We ran Stillinger-Weber (force field) on Cd$_3$S$_2$Se (I-4m2) and found that its unit cell volume (Z = 2) is 309.1 Å³ and its volume per atom is 25.76 Å³.

We ran DFT (r2SCAN) on Y$_2$Co$_2$Cu (Immm) and found that its unit cell volume is 180.3 Å³ and its number of atoms in the cell is 10.

When Li$_5$Cu$_9$Al$_2$Si$_4$ (P-4m2) is calculated with DFT-PBEsol, the unit cell volume is 237.4 Å³, the number of atoms in the cell is 20 and the volume per atom is 11.87 Å³.

When dicesium uranyl tetrabromide (C2/m) is calculated with DFT-PBEsol, the unit cell volume (Z = 2) is 577.9 Å³ and the volume per atom is 32.10 Å³.

We ran PET-OMat-S (machine-learned potential) on Ga5N3As2 (R3m) and found that its unit cell volume (hexagonal axes) is 479.6 Å³, its number of atoms in the cell is 30 and its volume per atom is 15.99 Å³.

When Na$_6$AuSc$_5$O$_{12}$ (C2/m) is calculated with DFT (r2SCAN), the unit cell volume is 571.7 Å³ and the number of formula units Z is 2.

We ran DFT-PBEsol on HfZrCN (R3m) and found that its unit cell volume (hexagonal axes) is 144.5 Å³ and its number of formula units Z is 3.

We ran WC on pyrite-type plumbic oxide (Pa-3) and found that its unit cell volume is 161.5 Å³ and its number of atoms in the cell is 12.

We ran DFT (r2SCAN) on Ni$_2$AlSi$_3$ (P-4m2) and found that its unit cell volume (6 atoms) is 79.44 Å³ and its volume per atom is 13.24 Å³.

When Sc$_2$PO (R-3m) is calculated with DFT (r2SCAN), the unit cell volume (hexagonal axes) is 175.8 Å³ and the number of atoms in the cell is 12.

We ran hybrid DFT (HSE06) on K$_2$AgAs (Cmcm) and found that its unit cell volume (Z = 4) is 488.0 Å³.

When Co$_8$AlB$_3$ (P422) is calculated with DFT (r2SCAN), the unit cell volume (Z = 1) is 112.9 Å³.

When NaZn$_2$InS$_4$ (R-3m) is calculated with DFT (r2SCAN), the unit cell volume (hexagonal axes, 24 atoms) is 490.8 Å³.

When In$_2$GaSb$_3$ (I-4m2) is calculated with DFT-PBEsol, the unit cell volume is 391.0 Å³, the number of formula units Z is 2 and the volume per atom is 32.58 Å³.

When NaLaAl2Ge2 (Pmm2) is calculated with PET-MAD-S 1.6 (machine-learned potential), the unit cell volume is 142.3 Å³ and the number of atoms in the cell is 6.

When Sc$_2$Ni$_{12}$As$_7$ (P-6) is calculated with DFT (r2SCAN), the unit cell volume (21 atoms) is 275.1 Å³.

We ran r2SCAN+rVV10 on ordered Hg$_{0.5}$Cd$_{0.5}$Te (P2$_1$2$_1$2$_1$) and found that its unit cell volume (16 atoms) is 535.7 Å³.

When CsPN$_2$ (C2/c) is calculated with DFT (r2SCAN), the unit cell volume is 317.1 Å³ and the number of formula units Z is 4.

We ran DFT-PBEsol on BiTa$_2$S$_4$ (R-3m) and found that its unit cell volume (hexagonal axes) is 420.2 Å³ and its number of formula units Z is 3.

We ran DFT (r2SCAN) on Cu$_3$Ni$_4$ZrO$_{12}$ (Im-3) and found that its unit cell volume is 362.4 Å³ and its number of formula units Z is 2.

When Ni$_3$Hg$_2$Sn (Fmm2) is calculated with DFT (r2SCAN), the unit cell volume (72 atoms) is 1223 Å³ and the volume per atom is 16.99 Å³.

We ran r2SCAN+rVV10 on ZrMnP$_2$S (P2$_1$/m) and found that its unit cell volume (Z = 2) is 182.1 Å³.

When Ti$_6$PdIn (Pm-3) is calculated with rVV10, the unit cell volume is 138.0 Å³ and the number of formula units Z is 1.

When Rb$_2$HgF$_4$ (Amm2) is calculated with hybrid DFT (HSE06), the unit cell volume (Z = 2) is 274.3 Å³ and the volume per atom is 19.59 Å³.

We ran r2SCAN+D3(BJ) on NbMo2S3Te2Se (Cm) and found that its unit cell volume is 385.3 Å³ and its number of atoms in the cell is 18.

We ran DFT (r2SCAN) on InAlPAs (P-4m2) and found that its unit cell volume is 193.5 Å³ and its number of formula units Z is 2.

We ran SevenNet-0 (machine-learned potential) on PdAu$_5$Cu$_4$ (Cmmm) and found that its unit cell volume is 307.2 Å³, its number of formula units Z is 2 and its volume per atom is 15.36 Å³.

When AgAlSiSe$_4$ (I-4) is calculated with SevenNet-0 (machine-learned potential), the unit cell volume is 358.6 Å³ and the number of formula units Z is 2.

When Hg$_5$S$_4$Se (R3m) is calculated with Stillinger-Weber (force field), the unit cell volume (hexagonal axes) is 770.7 Å³ and the number of formula units Z is 3.

When CsYCdSe3 (Cmcm) is calculated with DFT (r2SCAN), the unit cell volume is 770.4 Å³ and the number of formula units Z is 4.

We ran PET-OMat-S (machine-learned potential) on hexagonal La2O3 (P-3m1) and found that its unit cell volume is 82.95 Å³ and its number of formula units Z is 1.

When Pb2CdTeSe2 (C2) is calculated with PET-OMAD-S (machine-learned potential), the unit cell volume (12 atoms) is 336.7 Å³.